Formula, Space group, System, Theory, Remark, Result
Ag6GeF12, R-3, -, DFT-r2SCAN, -, modulus of rigidity 8.2 GPa; Young's modulus E 23.7 GPa; Poisson's ratio 0.44; ρ 5.66 g/cm3; incompressibility K 61.9 GPa; A^U 0.78
Hf3Ba4O10, "I4/mmm, no. 139", -, DFT-r2SCAN, -, rms vibrational amplitude of barium along a single axis at T = 298 K 0.081 Å; rms vibrational amplitude of hafnium along a single axis at T = 298 K 0.055 Å; rms vibrational amplitude of oxygen along a single axis at T = 298 K 0.095 Å
Mo3InLiO8, "P3m1, no. 156", Mg incorporated on the In sublattice (Mg_{In}), r2SCAN with HSE06 band edges, further charges may be stable, acceptor ionization energy (0/1-) 0.72 eV; (0/1-) charge transition level below the CBM 1.96 eV
Hg2Ge2As3P, "C2, no. 5", -, r2SCAN+rVV10, -, nearest-neighbour Ge–P distance 2.35 Å; nearest-neighbour Ge–As distance 2.43 Å; nearest-neighbour Hg–P distance 2.53 Å